Simulation summary

Crystal, Symmetry, Functional, Remark, Result
Cu₇B₆S₆, R3̄, HSE06 hybrid DFT, -, magnetic moment 0.00 μB per formula unit
TcOCl₂F, Immm, vdW-DF3-opt2, the magnetic order is undecided, total magnetic moment 1.37 μB/formula unit
Mo₄Cr₃WMn₄Mg₄, P4̄3m, r2SCAN meta-GGA, doubtful; another spin order may be lower, magnetic moment 17.70 μB per formula unit
thortveitite-type Sc₂Ge₂O₇, -, r2SCAN meta-GGA, -, net moment 0.00 μB/formula unit
UNiAs₂, P4/nmm, r2SCAN meta-GGA, -, magnetic moment per formula unit 0.00 μB
Mn₂CoSn, F4̄3m, GGA-PBEsol, doubtful: a reported test of magnetic order or of stability may not show what is said of it; other calculations of this phase find no net moment, magnetic moment 3.00 μB/formula unit
ThOsI, P4/nmm, r2SCAN+rVV10, the magnetic order is undecided, net moment per formula unit 0.1 μB
MgOsO₄, Cmmm, r2SCAN meta-GGA, -, net moment 0.00 μB/formula unit